TiSnS<sub>3</sub> (space group Pnma, #62) (carriers: electrons) was studied in DFT-HSE06, where its smallest HSE06 direct gap between the first and second conduction bands near the band edge (up to 5 eV) equals 0.00 eV and its limited conduction-band DOS effective mass from HSE06 equals 1.85 mₑ.